{"compound": "AuF3", "space_group": "P6122", "method": "r2SCAN+rVV10 and r2SCAN", "strongest infrared line [cm-1]": 602, "strongest infrared line's intensity [km/mol]": 225, "total infrared intensity [km/mol]": 550, "highest polar longitudinal frequency [cm-1]": 643}
{"compound": "NaB(OH)4", "space_group": "P212121", "method": "r2SCAN", "strongest infrared line [cm-1]": 3301, "strongest infrared line's intensity [km/mol]": 1573, "total infrared intensity [km/mol]": 7487, "highest polar longitudinal frequency [cm-1]": 3752}
{"compound": "cubic Cr3B7O13Cl", "method": "r2SCAN+U and HSE06", "strongest infrared line [cm-1]": 971, "strongest infrared line's intensity [km/mol]": 10047, "total infrared intensity [km/mol]": 21332, "highest polar longitudinal frequency [cm-1]": 1261}
{"compound": "Tl6SeI4", "space_group": "P4/mnc, no. 128", "method": "r2SCAN+rVV10 and r2SCAN", "strongest infrared line [cm-1]": 61, "strongest infrared line's intensity [km/mol]": 414, "total infrared intensity [km/mol]": 1286, "highest polar longitudinal frequency [cm-1]": 141}
{"compound": "Nd2NiMnO6 double perovskite", "method": "r2SCAN+U and HSE06", "strongest infrared line [cm-1]": 443, "strongest infrared line's intensity [km/mol]": 1252, "total infrared intensity [km/mol]": 8966, "highest polar longitudinal frequency [cm-1]": 682}
{"compound": "CuZn2GaTe4", "space_group": "I-42m, no. 121", "method": "r2SCAN+rVV10 and r2SCAN", "strongest infrared line [cm-1]": 203, "strongest infrared line's intensity [km/mol]": 332, "total infrared intensity [km/mol]": 959, "highest polar longitudinal frequency [cm-1]": 216}
{"compound": "Na2PtO2", "space_group": "Immm, no. 71", "method": "r2SCAN", "strongest infrared line [cm-1]": 499, "strongest infrared line's intensity [km/mol]": 1138, "total infrared intensity [km/mol]": 1861, "highest polar longitudinal frequency [cm-1]": 643}
{"compound": "NaGaO2", "space_group": "R-3m, no. 166", "method": "r2SCAN", "strongest infrared line [cm-1]": 338, "strongest infrared line's intensity [km/mol]": 1562, "total infrared intensity [km/mol]": 2003, "highest polar longitudinal frequency [cm-1]": 631}